Calculations on double perovskite Ba2NiMoO6 [Fm-3m] with Boltzmann equation in r2SCAN+U (remark: without scattering by spins) yield a κ_L,max/κ_L,min at 300 K from the r²SCAN+U phonon BTE of 1.00, a κ_lat along the lowest-conductivity axis (T = 300 K, BTE, r²SCAN+U) of 6.58 W/(m K), an orientation-averaged phonon thermal conductivity at T = 300 K from r²SCAN+U Boltzmann transport calculations of 6.58 W/(m K) and an orientationally averaged lattice contribution to the thermal conductivity for a crystallite size of 20 nm at 300 K (DFT+U, r2SCAN functional) of 3.0 W/(m K).